Simulation summary

[HSE06] KTbS₂ (R-3m), vacancy on the K sublattice (VK) (remark: further charges may be stable; 4f levels left out): E(+1/−1) - E_VBM = 0.50 eV, E_CBM - E(+1/−1) = 2.70 eV
[r2SCAN+U] cubic RbNiF₃: F_vib(50 K) = 42 meV per atom, F_vib(100 K) = 40 meV per atom, F_vib(200 K) = 26 meV per atom, F_vib(298 K) = 3 meV per atom, F_vib(600 K) = -109 meV per atom, F_vib(1000 K) = -317 meV per atom